{"compound": "beta-elemental tin", "space_group": "I4_1/amd, tetragonal", "method": "PBE+D3(BJ)", "unit cell volume (4 atoms) [Å³]": 111.7}